DFT results

Task: estimate the r2SCAN with HSE06 band edges result for Mg on In's site in SrLaInO4 in Pca21 (remark: further charges may be stable).
Answer: trap level Et − Ev (0/-) 0.95 eV and trap depth Ec − Et (0/-) 3.35 eV

Q: What does HSE06 hybrid DFT give for an Ag monovacancy in Ag2GeTeS2 in Imm2, #44?
A: The trap level Et − Ev (0/-) is 0.03 eV and the trap depth Ec − Et (0/-) is 0.95 eV.

Q: What does r2SCAN with HSE06 band edges give for Cd vacancy in Cu2CdGeTeS3 in Cm?
A: The trap level Et − Ev (0/2-) is 0.35 eV and the trap depth Ec − Et (0/2-) is 0.86 eV.

Task: estimate the r2SCAN+rVV10 with HSE06 band edges result for interstitial K in RbKS in Pnma, #62.
Answer: trap level Et − Ev (+/0) 3.33 eV and trap depth Ec − Et (+/0) 0.08 eV

Task: estimate the HSE06 hybrid DFT result for interstitial Ag in TmAgSe2 in P212121, #19 (remark: 4f levels left out).
Answer: trap level Et − Ev (+/0) 2.01 eV and trap depth Ec − Et (+/0) 0.04 eV

Task: estimate the r2SCAN with HSE06 band edges result for a F-for-O substitution in cristobalite-type BAsO4 in I-4, #82 (remark: further charges may be stable).
Answer: trap level Et − Ev (+/-) 3.94 eV and trap depth Ec − Et (+/-) 2.92 eV

Task: estimate the HSE06 hybrid DFT result for a vanadium-for-Ti substitution in pre-perovskite PbTiO3.
Answer: trap level Et − Ev (+/0) 1.72 eV, trap depth Ec − Et (+/0) 1.79 eV, trap level Et − Ev (0/-) 2.74 eV and trap depth Ec − Et (0/-) 0.78 eV

Q: What does r2SCAN+rVV10 with HSE06 band edges give for a F-for-Se substitution in skippenite (Bi2TeSe2) in R-3m, #166 (remark: further charges may be stable)?
A: The trap level Et − Ev (+/-) is 1.13 eV and the trap depth Ec − Et (+/-) is 0.06 eV.

Task: estimate the r2SCAN+rVV10 with HSE06 band edges result for a Cd monovacancy in Mg2HgCdSe4 in I-42m, #121 (remark: further charges may be stable).
Answer: trap level Et − Ev (2+/0) 0.48 eV, trap depth Ec − Et (2+/0) 1.50 eV, trap level Et − Ev (-/2-) 1.17 eV and trap depth Ec − Et (-/2-) 0.81 eV

Task: estimate the HSE06 hybrid DFT result for an Al monovacancy in chalcopyrite AgAlTe2.
Answer: trap level Et − Ev (0/-) 0.73 eV, trap depth Ec − Et (0/-) 1.38 eV, trap level Et − Ev (-/2-) 0.74 eV, trap depth Ec − Et (-/2-) 1.37 eV, trap level Et − Ev (2-/3-) 1.20 eV and trap depth Ec − Et (2-/3-) 0.91 eV

Q: What does HSE06 hybrid DFT give for an Al interstitial defect in bixbyite Y2O3?
A: The trap level Et − Ev (3+/2+) is 4.25 eV, the trap depth Ec − Et (3+/2+) is 1.40 eV, the trap level Et − Ev (2+/+) is 4.73 eV, the trap depth Ec − Et (2+/+) is 0.92 eV, the trap level Et − Ev (+/0) is 4.78 eV and the trap depth Ec − Et (+/0) is 0.88 eV.

Q: What does r2SCAN with HSE06 band edges give for a Se-on-Ga antisite in beta-Ga2Se3 (site at 0.03 0.25 0.5, multiplicity 4, Wyckoff letter a)?
A: The trap level Et − Ev (0/-) is 0.81 eV, the trap depth Ec − Et (0/-) is 1.30 eV, the trap level Et − Ev (-/2-) is 1.85 eV and the trap depth Ec − Et (-/2-) is 0.26 eV.